{"formula": "inverse spinel SnZn2O4", "sg": "P4122", "case": "Sn_Zn + Zn_Sn antisite pair, charge: 0", "xc": "r2SCAN", "total energy change on exchanging the positions of two nearby atoms [eV]": 0.85}
{"formula": "ordered InAs0.25P0.75", "sg": "P-43m", "case": "As_In + In_As antisite pair, charge: 0", "xc": "r2SCAN+rVV10", "total energy change on exchanging the positions of two nearby atoms [eV]": 3.42}
{"formula": "AlZn2AgTe4", "sg": "I-42m", "case": "Ag_Zn + Zn_Ag antisite pair, charge: 0", "xc": "r2SCAN+rVV10", "total energy change on exchanging the positions of two nearby atoms [eV]": 0.27}
{"formula": "LaSiBO5", "sg": "P31", "case": "B and Si on each other's sites, charge: 0", "xc": "r2SCAN", "total energy change on exchanging the positions of two nearby atoms [eV]": 1.49}
{"formula": "W7Ta", "sg": "R-3m", "case": "Ta_W + W_Ta antisite pair, charge: 0", "xc": "r2SCAN", "total energy change on exchanging the positions of two nearby atoms [eV]": -0.03}
{"formula": "BiSbS3", "sg": "Pnma", "case": "Bi_Sb + Sb_Bi antisite pair, charge: 0", "xc": "r2SCAN+rVV10", "total energy change on exchanging the positions of two nearby atoms [eV]": -0.03}